DFT results

r2SCAN with HSE06 band edges predicts that the Ca_{i} defect in CaY2O4 [Cmcm] (remark: further charges may be stable) has a number of unpaired spins in charge state +2 of 0.00 and a number of unpaired spins in charge state +1 of 1.
DFT-r2SCAN gives K3ErOs2O9 [P-3m1] a volume per atom of 12.9 Å³ per atom.
DFT-r2SCAN gives ZrPtGa [P-62c] a high-energy cut-off of the phonon spectrum of 30 meV.
DFT-r2SCAN predicts that a La21Mn8C12Sb7(111) slab [Fm-3m] (top layer 3 Sb, then 3 La and, on the other side, top layer 3 Mn, then 3 C) has an averaged surface energy E_surf of 0.95 J m⁻² and a mean direction-averaged surface stress (tensile positive) of 0.6 N/m.